We ran r2SCAN+D3(BJ) on C4H4AlI3N2 (space group #2) (fixed C4H4GaI3N2 cell) (remark: doubtful) and found that its hole effective mass (harmonic mean over directions) is 2.272 m0.
We ran r²SCAN on Ba3WO6 (tribarium tungstate) (space group #225) (remark: doubtful) and found that its hole effective mass (harmonic mean over directions) is 2.564 m0.
We ran TM on Rh2SbAsSe2 (space group #4) and found that its hole effective mass (harmonic mean over directions) is 0.341 m0 and its ΔH_mix relative to RhSbSe (P213) and RhAsSe (P213) is 24.39 meV per atom.
When Ga3BP4 (space group Amm2) is calculated with v2-sregTM, the hole effective mass (harmonic mean over directions) is 0.244 m0.
We ran LDA on CsPF4 (space group #5) (remark: doubtful) and found that its hole effective mass (harmonic mean over directions) is 5.138 m0.
When Sr2PbO4 (strontium orthoplumbate) (space group #139) is calculated with r²SCAN, the hole effective mass (harmonic mean over directions) is 0.915 m0.
We ran r2SCAN+rVV10 on PtSi2O4 (space group P21/c) (-3% uniaxial strain along [100], other dimensions held) (remark: doubtful) and found that its hole effective mass (harmonic mean over directions) is 0.698 m0.
When gamma-SeO2 (space group Pmc21) is calculated with rev-vdW-DF2, the hole effective mass (harmonic mean over directions) is 2.755 m0.
When MgCd2ZnSe4 (space group Pm) is calculated with optB88-vdW, the hole effective mass (harmonic mean over directions) is 0.271 m0.
When Lu2S3 (lutetium sesquisulfide) (space group #166) is calculated with rev-vdW-DF2, the hole effective mass (harmonic mean over directions) is 0.734 m0.
When TlKSe3 (space group #36) is calculated with TASK, the hole effective mass (harmonic mean over directions) is 1.084 m0.
When KYbO2 (space group R-3m) (on the lattice of RbYbO2) is calculated with HSE06 (remark: doubtful), the hole effective mass (harmonic mean over directions) is 0.982 m0.
We ran r²SCAN on K5Br4I (space group C2/m) (on the lattice of Tl5Br4I) (remark: doubtful) and found that its hole effective mass (harmonic mean over directions) is 1.780 m0.
When ZnBa2SO6 (space group #166) is calculated with r²SCAN (remark: doubtful), the hole effective mass (harmonic mean over directions) is 2.349 m0.
When MgSiO3 (magnesium metasilicate) (space group #14) ((100) in-plane biaxial strain of +3%) is calculated with r2SCAN+D3(BJ), the hole effective mass (harmonic mean over directions) is 5.642 m0, the elastic strain energy is 10.49 meV per atom and the average in-plane stress (tensile positive) is 4.962 GPa.
We ran r2SCAN+rVV10 on rhombohedral yttrium oxide chloride and found that its hole effective mass (harmonic mean over directions) is 1.974 m0.
We ran r²SCAN on LuSi2TaO8 (space group #119) (remark: doubtful: two programs disagree under PBEsol) and found that its hole effective mass (harmonic mean over directions) is 4.299 m0.
We ran TM on Zr3Sr4O10 (space group #139) (+3% strain applied along the [100] axis) and found that its hole effective mass (harmonic mean over directions) is 1.524 m0.
We ran PBEsol on Bi3Ca8PO2 (space group #38) and found that its hole effective mass (harmonic mean over directions) is 0.225 m0.
We ran MGGAC on Cs3SbF6 (space group #146) (remark: doubtful) and found that its hole effective mass (harmonic mean over directions) is 5.075 m0.
We ran mTASK on BaLa2Se4 (space group Fd-3m) and found that its hole effective mass (harmonic mean over directions) is 1.017 m0.
When AlAuO2 (space group #33) (fixed AgAlO2 cell) is calculated with PBEsol, the hole effective mass (harmonic mean over directions) is 2.609 m0.
When Al2CO (space group I-42d) is calculated with r²SCAN, the hole effective mass (harmonic mean over directions) is 1.310 m0.
We ran r²SCAN on LuAlTa2O8 (space group Cmmm) and found that its hole effective mass (harmonic mean over directions) is 2.782 m0.
When Zn3CdBeSe5 (space group #44) is calculated with r²SCAN, the hole effective mass (harmonic mean over directions) is 0.326 m0.
When WScBaNaO6 (space group #216) is calculated with LDA (remark: doubtful), the hole effective mass (harmonic mean over directions) is 1.500 m0.
When LuH2I (space group R-3m) is calculated with optB88-vdW, the hole effective mass (harmonic mean over directions) is 0.333 m0.
When In2Al4PSb5 (space group #39) is calculated with BEEF-vdW, the hole effective mass (harmonic mean over directions) is 0.149 m0.
When SnBrI (space group Pnma) (+1.5% biaxial strain in the (001) plane) is calculated with LDA, the hole effective mass (harmonic mean over directions) is 0.568 m0.
When Al5P4Sb (space group Imm2) is calculated with mTASK, the hole effective mass (harmonic mean over directions) is 0.347 m0.
When Y2O2Te (space group I4/mmm) (+1% biaxial strain in the (110) plane) is calculated with vdW-DF-cx, the hole effective mass (harmonic mean over directions) is 0.420 m0, the elastic strain energy is 1.832 meV per atom and the average in-plane stress (tensile positive) is 1.717 GPa.
We ran PBEsol on LiNaRb2S2 (space group #115) and found that its hole effective mass (harmonic mean over directions) is 1.176 m0, its Voigt–Reuss–Hill shear modulus is 13.40 GPa, its modulus of elasticity (Hill average) is 34.33 GPa, its c11 is 45.98 GPa and its c12 is 14.08 GPa.